{"formula": "LuOI (lutetium oxide iodide)", "sg": "P4/nmm, No. 129", "case": "(001) slab", "xc": "band alignment in G0W0 (on r²SCAN's bands)", "E_vac − E_VBM (G0W0, lowest-energy surface) [eV]": 7.68, "surface electron affinity from one-shot GW [eV]": 2.56}